When Ba2InO3F (P4/nmm, #129) is calculated with a photodiode's simulation (drift-diffusion, with HSE06's gap and AMSET on r²SCAN's bands), the photodiode bandwidth is 5.05 GHz, the bandwidth-efficiency product is 5.04 GHz, the saturation current density is 1226.0 A/cm² and the quantum efficiency at 266 nm is 100 %. When a neutral cesium-site vacancy (V_Cs) in CsRbAg2HfSe4 (P2, #3) (supercell of 36 atoms) is calculated with DFT-HSE06, the computed widest gap near the Fermi level is 2.588 eV and the computed gap between filled and empty levels is 0.000 eV. When C3H10Cd2N2Se2 (Cmc21) is calculated with r²SCAN+rVV10, the hole mass (along c) is 1.6 m_e, the hole mass (along b) is 2.2 m_e and the hole mass (along a) is 24 m_e. We ran r²SCAN+rVV10 on CuSbSe2 (Pm, #6) and found that its field gradient Vzz (Cu) is 8.13 ×10²¹ V/m², its field gradient's asymmetry (Cu) is 0.29, its quadrupole coupling size (Cu) is 43.2 MHz, its highest NQR line (Cu) is 21.9 MHz, its field gradient Vzz (Sb) is -20.8 ×10²¹ V/m² and its field gradient's asymmetry (Sb) is 0.25.